LDA gives monoclinic SiSe (No. 8) (with the lattice vectors of SiTe) a theoretical band gap E_g of 0.00 eV.
r2SCAN predicts that NiAs-type SnIr (No. 194) has an unscreened Drude plasma energy of 6.45 eV, a smallest principal Drude plasma energy ħω_p of 5.25 eV, a lowest-energy plasmon of 16.34 eV, a localized surface plasmon resonance quality factor −ε_1/ε_2 at 633 nm of 0.51, a solar energy absorption of an opaque layer of 39 % and a luminous transmittance of a 10 nm thick film of 31 %.